{"compound": "Ru₀.₂₅V₀.₇₅O₂", "space_group": "Pmma, No. 51", "system": "chemically disordered alloy", "method": "r²SCAN+U", "remark": "The cell didn't keep the structure that is given, since the atoms of one kind of site moved 0.13 Å together, so its values are those of a distorted form", "average V–O bond length [Å]": 1.94, "average Ru–O bond length [Å]": 1.97}
{"compound": "Y₀.₂₆₇Ge₀.₇₃₃Te", "space_group": "Fm3̄m, No. 225", "system": "chemically disordered alloy", "method": "r²SCAN+rVV10", "remark": "The cell didn't keep the structure that is given, since its atoms moved up to 1.3 Å from their sites, so its values are those of a distorted form", "average Ge–Te bond length [Å]": 3.11, "average Y–Te bond length [Å]": 3.10}